Calculated properties

- GaNiKF6 [P312, trigonal], spin spiral, turn angle 120°: HSEsol (remark: doubtful: the k-mesh, or the interpolation on it, may be too coarse) magnetic energy difference E − E(FM start) -0.459 meV per Ni atom